- PbC$_{4}$N$_{6}$ (Pnma): DFT-r2SCAN electron DOS effective mass 8.6 mₑ, effective density of states at the conduction band edge at 300 K 6.4e+20 cm⁻³, gap to the next-higher conduction band 0.00 eV, effective mass (holes) 1.7 mₑ, density of states effective mass of holes 5.2 mₑ, 300 K effective density of valence-band states N$_{V}$ 3e+20 cm⁻³